At the DFT-r2SCAN level, Cr23C6 (Fm-3m) shows a ρ of 6.85 g/cm3. As measured, it has a density of 6.99 g/cm³ (cubic, theoretical density).

At the r2SCAN+rVV10 level, ZnMgO2 (P3m1, No. 156) shows a ρ of 4.31 g/cm3, a formation energy ΔE_cp relative to the most competing phases of 65 meV per atom and a crystal binding energy relative to isolated atoms of 4.58 eV atom⁻¹.

At the r2SCAN+rVV10 level, amorphous In0.36Zn0.28Ga0.2Sn0.16O1.44 (remark: a learned potential made the glass) shows a mass density of 6.239 g/cm3, an E of 105 GPa, a mean number of nearest neighbours around a cation of 5.02, an average bond distance of 2.047 angstrom and a formation energy of -1.77 eV atom⁻¹.

At the r2SCAN+rVV10 level, HfScYSe5 (C2, No. 5) shows a ρ of 5.59 g/cm3 and a crystal binding energy relative to isolated atoms of 5.45 eV atom⁻¹.

At the r2SCAN+U level, Ga2O3 (Ia-3) shows a ρ of 6.26 g/cm3. As measured, Ga2O3 (α, corundum, R-3c) has a density of 6.4666 g/cm³.

At the DFT-r2SCAN level, Ga3CuMg3 (C2/m, No. 12) shows a ρ of 4.50 g/cm3, a formation energy ΔE_cp relative to the most competing phases of 30 meV per atom, a crystal binding energy relative to isolated atoms of 2.67 eV atom⁻¹ and a Fermi-level density of states of 0.31 per eV per atom.

At the DFT-r2SCAN level, CsGaH2 (Cmcm) shows a ρ of 3.79 g/cm3, a formation energy ΔE_cp relative to the most competing phases of 18 meV per atom and a crystal binding energy relative to isolated atoms of 2.35 eV atom⁻¹.

At the r2SCAN+rVV10 level, amorphous silicon yttrium oxynitride (Si0.72Y0.28O1.594N0.177) (remark: a learned potential made the glass) shows a mass density of 3.34 g/cm3.

According to r2SCAN+rVV10, amorphous Ge0.34Se0.3Te0.23Sb0.13 (remark: a learned potential made the glass) has a mass density of 5.173 g/cm3, an E of 24.6 GPa, an average coordination number of 2.86, an average bond distance of 2.621 angstrom and a formation energy of -0.0596 eV atom⁻¹.

According to DFT-r2SCAN, KLaAg6Sc3TaO12 (P312) has a ρ of 5.98 g/cm3, a formation energy ΔE_cp relative to the most competing phases of 67 meV per atom and a crystal binding energy relative to isolated atoms of 5.37 eV atom⁻¹.

At the r2SCAN+rVV10 level, amorphous In0.52Ga0.23Sn0.19Zn0.06O1.56 (remark: a learned potential made the glass) shows a mass density of 6.450 g/cm3, an E of 108.287 GPa, a mean number of nearest neighbours around a cation of 5.384, an average bond distance of 2.078 angstrom and a formation energy of -1.820 eV atom⁻¹.

At the DFT-r2SCAN level, OsMgSe4 (Pna21, No. 33) shows a ρ of 7.36 g/cm3, a formation energy ΔE_cp relative to the most competing phases of 97 meV per atom and a crystal binding energy relative to isolated atoms of 3.86 eV atom⁻¹.